First-principles data

compound & symmetry & theory & result \\
\hline
KCoPO4·H2O & Pc & hybrid DFT (HSE06) & max abs(m) in Co atomic spheres 2.62 Bohr magnetons \\
CsRbRhF$_6$ & P3m1 & hybrid DFT (HSE06) & max abs(m) in Rh atomic spheres 0.63 Bohr magnetons \\
CeNi(BO$_3$)$_2$ & R$\bar{3}$ & hybrid DFT (HSE06) & max abs(m) in Ni atomic spheres 1.74 Bohr magnetons \\
Tl$_2$PbMnCl$_6$ & P$\bar{1}$ & hybrid DFT (HSE06) & max abs(m) in Mn atomic spheres 4.47 Bohr magnetons \\